crystal  space group  theory  remark  excess enthalpy over a mechanical mixture of I4/mmm LaAu₄ and I4/mmm LaPt₄ [meV atom⁻¹]
LaPt₂Au₂  Immm, No. 71  MS-B86bl  doubtful: the cell and its end members may not have kept one structure  -20.05